CoNiGeSi (space group P21) by PET-OMat-S (machine-learned potential) => volume of the unit cell (8 atoms) 95.40 Å³
Sr-Mg-Cu-Au compound SrMg₂CuAu₄ (space group R3̄m, rhombohedral) by r2SCAN => volume of the unit cell (hexagonal axes, 24 atoms) 487.4 Å³, volume per atom 20.31 Å³
C₂H₆BaN₈O₄ (space group C2/c, monoclinic) by r2SCAN+rVV10 => volume of the unit cell (Z = 4) 831.6 Å³
HfP₂S₆ (space group R3, rhombohedral) by r2SCAN+rVV10 => volume of the unit cell (hexagonal axes) 627.8 Å³, number of atoms in the cell 27
MnSn₃O₈ (manganese tin oxide) (space group Cmmm, orthorhombic) by r2SCAN+rVV10 => volume of the unit cell 812.2 Å³, number of formula units Z 6
SrSc2PbO6 (space group P4/mmm) by PBEsol => volume of the unit cell (Z = 1) 136.8 Å³, volume per atom 13.68 Å³
MoN (molybdenum nitride) (space group Pnma, orthorhombic) by OFR2 => volume of the unit cell 80.00 Å³, number of formula units Z 4
WP (tungsten phosphide) (space group P6₃/mmc, hexagonal) by r2SCAN => volume of the unit cell 57.76 Å³, number of atoms in the cell 4, volume per atom 14.44 Å³
ZrPCl (space group P4̄m2, tetragonal) by vdW-DF-cx => volume of the unit cell (Z = 2) 127.2 Å³
Eu₂SiSe₄ (space group P2₁/m, monoclinic) by r2SCAN+rVV10 => volume of the unit cell (14 atoms) 369.9 Å³, volume per atom 26.42 Å³
Ba₃AgCr₄(PO₄)₈ (space group P1, triclinic) by r2SCAN+U => volume of the unit cell 628.8 Å³, number of formula units Z 1
KInO₂ (potassium indium oxide) (space group P6₃/mmc, hexagonal) by r2SCAN+D4 => volume of the unit cell 114.8 Å³, number of formula units Z 2, volume per atom 14.35 Å³
LaW₂Si₂C (space group P4/mmm, tetragonal) by PET-OMAD-S (machine-learned potential) => volume of the unit cell 96.60 Å³, number of atoms in the cell 6
Ti2Nb3C (space group C2/m) by r2SCAN => volume of the unit cell 2441 Å³, number of formula units Z 26
Ba-Pd-Zn compound BaPdZn₃ (space group I4mm, tetragonal) by r2SCAN+SOC => volume of the unit cell (Z = 2) 214.3 Å³
Ni-Au-Ag-Pb compound Ni₃Au₂AgPb₂ (space group Amm2, orthorhombic) by PET-OMat-S (machine-learned potential) => volume of the unit cell 300.8 Å³, number of atoms in the cell 16, volume per atom 18.80 Å³
Ta-Zn compound Ta₃Zn (space group Pm3̄n, cubic) by WC => volume of the unit cell (8 atoms) 134.0 Å³
GeSiC (space group I4₁md, tetragonal) by LDA => volume of the unit cell 166.4 Å³, number of formula units Z 4, volume per atom 13.86 Å³
TaNi3AlGa (space group P4mm) by PET-OMat-S (machine-learned potential) => volume of the unit cell (6 atoms) 77.12 Å³, volume per atom 12.85 Å³
Li3IrO4 (space group Cmmm) by PBEsol (remark: not the ground state) => volume of the unit cell 143.1 Å³, number of atoms in the cell 16
Mg2Pt4Si3 (space group Cmce) by r2SCAN => volume of the unit cell (Z = 4) 561.6 Å³, volume per atom 15.60 Å³
Cs₂AgFeF₆ (cesium silver iron fluoride) (space group P3̄m1, trigonal) by PBE+U => volume of the unit cell (30 atoms) 567.9 Å³
BaCd₃O₄ (barium cadmium oxide) (space group Cmmm, orthorhombic) by PBEsol => volume of the unit cell 282.8 Å³, number of formula units Z 2
AcRuGa2 (space group Cmcm) by r2SCAN => volume of the unit cell 357.1 Å³, number of atoms in the cell 16